Q: What does DFT-r2SCAN give for tetragonal ZnFeZr2 [P4/mmm, #123]?
A: The mean atoms-in-molecules (AIM) basin volume for Zr is 15.7 Å^3, the mean atoms-in-molecules (AIM) basin volume for Fe is 19.0 Å^3 and the mean atoms-in-molecules (AIM) basin volume for Zn is 20.1 Å^3.

Task: estimate the DFT-r2SCAN result for monoclinic Ga4Au2Ca3 [C2/m, #12].
Answer: calcium 3d density of states at the Fermi energy per eV per calcium atom 0.33, gold 5d density of states at the Fermi energy per eV per gold atom 0.082, gallium 4s density of states at the Fermi energy per eV per gallium atom 0.027 and gallium 4p density of states at the Fermi energy per eV per gallium atom 0.51

Q: What does DFT-HSE06 give for SnV3O9 [Cc]?
A: The phonon MFP at 50% of cumulative κL at 300 K from the HSE06 Boltzmann transport equation is 3.4 nm and the Γ_4ph/Γ_total of heat-carrying modes (300 K, BTE, HSE06) is 45.9 %.

Q: What does r2SCAN with HSE06 band edges give for the point defect F_O in O3-RhNaO2?
A: The FWHM at 300 K of the luminescence from hole capture by a centre of charge 0 is 0.39 eV.

Task: estimate the HSE06+SOC result for hole carriers in monoclinic In3AsTeSe2 [Cm, #8].
Answer: peak thermoelectric power factor per relaxation time at 300 K 9.7 ×10¹⁰ W/(m K² s), peak thermoelectric power factor per relaxation time at 600 K 19 ×10¹⁰ W/(m K² s) and peak thermoelectric power factor per relaxation time at 900 K 24 ×10¹⁰ W/(m K² s)

Q: What does DFT-HSE06 give for cubic AlPt3 ((110) in-plane biaxial strain of +1.6%, no out-of-plane cell relaxation)?
A: The calculated E_gap is 0.00 eV.

Q: What does r2SCAN+rVV10 give for aluminum nitride (10−10) covered by cobalt aluminide (110) (remark: this method failed its lab check)?
A: The work of separation is 2.18 J/m², the adhesion work (no more than twice the surface energy of the metal) is 2.18 J/m² and the contact angle (CA) is 101 degrees.

Task: estimate the Boltzmann equation in r2SCAN+U result for VSiO3 [R-3] (temperature: 300).
Answer: average phonon linewidth-to-frequency ratio at 300 K from the Boltzmann transport equation with r2SCAN+U 0.74 % and κC/(κP + κC) at T = 300 K (r2SCAN+U phonon BTE) 1.11 %

Task: estimate the r2SCAN+rVV10 result for Na2In2GeSe6 [Cc].
Answer: linear pressure coefficient of Eg -69.7 meV/GPa, calculated derivative of the band gap with respect to ln V 1.48 eV, calculated dE_g^dir/d ln V 1.39 eV and bulk modulus 21.2 GPa

Task: estimate the r2SCAN+U result for orthorhombic Mn2Na4O5 [Fddd, #70] (T/K = 600).
Answer: median MFP of heat-carrying phonons 12 nm, median speed of heat-carrying phonons 3.8 km s⁻¹ and τ_median of heat-conducting phonons 2.7 ps

Q: What does DFT-r2SCAN give for hexagonal HfTl2Si3O9 [P6_3/m, #176]?
A: The number of electrons in occupied 6s states per Tl atom is 1.9, the centre of gravity of the occupied Tl 6s states with respect to the top of the valence band is -2.65 eV, the number of electrons in occupied 6p states per Tl atom is 0.5, the centre of gravity of the occupied Tl 6p states with respect to the top of the valence band is -2.84 eV, the number of electrons in occupied 5d states per Hf atom is 1.7 and the centre of gravity of the occupied Hf 5d states with respect to the top of the valence band is -3.56 eV.

Task: estimate the DFT-r2SCAN result for orthorhombic Ir5Rh6Fe [Immm, #71].
Answer: magnetization M 0.00 μ_B/atom